Calculated properties

PBEsol+D3 predicts that Cu3In2AlO6 (C2/m, no. 12) has a conventional cell volume (24 atoms) of 295.4 Å³.

r2SCAN predicts that Li3CeNp2Se6 (C2/m, no. 12) has a unit cell volume of 599.5 Å³, a number of formula units Z of 2 and a volume per atom of 24.98 Å³.

r2SCAN+rVV10 predicts that K2SrAl4Si4 (I4/mmm, no. 139) has a volume of the conventional unit cell (22 atoms) of 496.8 Å³ and a volume per atom of 22.58 Å³.

SevenNet-l3i5 (machine-learned potential) predicts that V5MnFe4 (P4/mmm) has a cell volume V of 120.1 Å³ and a number of formula units Z of 1.

r2SCAN predicts that Ba2CaSiO5 (P-42m, no. 111) has a cell volume V of 150.5 Å³, a number of atoms in the cell of 9 and a volume per atom of 16.72 Å³.

r2SCAN predicts that Pb4SSe2Te (P4/mmm, no. 123) has a volume of the conventional unit cell of 241.9 Å³, a number of atoms in the cell of 8 and a volume per atom of 30.24 Å³.

SevenNet-0+D3(BJ) (machine-learned potential) predicts that rhombohedral InSe has a unit cell volume (hexagonal axes) of 357.2 Å³ and a number of atoms in the cell of 12.

PBEsol gives In2AgSn2 (P-3m1, no. 164) a volume of the conventional unit cell (Z = 1) of 128.5 Å³.

GAM gives Ti4Mg3 (I4/mmm, no. 139) a cell volume V (Z = 2) of 266.4 Å³.

PET-MAD-S 1.6 (machine-learned potential) gives TaNbO5 (P2/m, no. 10) a cell volume (Z = 2) of 193.1 Å³ and a volume per atom of 13.79 Å³.

PBEsol predicts that Pb3MgSe4 (P4/mmm, no. 123) has a volume of the unit cell (Z = 1) of 214.2 Å³.

PBE predicts that Ag2HgSnSe4 (Pmn21) has a unit cell volume (Z = 2) of 465.8 Å³.

MS2 gives C15 HfCr2 a cell volume (Z = 8) of 346.9 Å³ and a volume per atom of 14.45 Å³.

MACE-MPA-0 (machine-learned potential) gives NaZn2AlSe3S (Cm, no. 8) a volume of the conventional unit cell of 389.4 Å³, a number of formula units Z of 2 and a volume per atom of 24.33 Å³.

HSE06 gives Ba2Cu4Sn3Bi (P-4m2, no. 115) a cell volume V (10 atoms) of 244.1 Å³ and a volume per atom of 24.41 Å³.

r2SCAN predicts that Mg6AuZn (I4/mmm, no. 139) has a unit-cell volume (16 atoms) of 318.1 Å³ and a volume per atom of 19.88 Å³.

r2SCAN gives ZnAgIn (P4/nmm, no. 129) a volume of the unit cell (Z = 2) of 112.7 Å³.

PET-OMat-S (machine-learned potential) gives RuZrVN2 (R3m, no. 160) a unit cell volume (hexagonal axes) of 177.4 Å³ and a number of atoms in the cell of 15.

r2SCAN+rVV10 gives PdPS (Pbcn, no. 60) a unit cell volume of 433.9 Å³ and a number of atoms in the cell of 24.

HSE06 predicts that SrCuO6I (P312, no. 149) has a unit cell volume (9 atoms) of 122.0 Å³ and a volume per atom of 13.56 Å³.

mBEEF predicts that CsK4CuO2Se (P4/mmm) has a conventional cell volume (9 atoms) of 270.0 Å³ and a volume per atom of 30.00 Å³.

HSE06 predicts that SrAsH (P21/m, no. 11) has a unit-cell volume of 134.4 Å³, a number of formula units Z of 2 and a volume per atom of 22.40 Å³.

r2SCAN gives orthorhombic-I HfO2 a unit-cell volume (24 atoms) of 265.1 Å³.

r2SCAN gives In31AsN32 (Pm-3m, no. 221) a unit cell volume (Z = 1) of 806.4 Å³.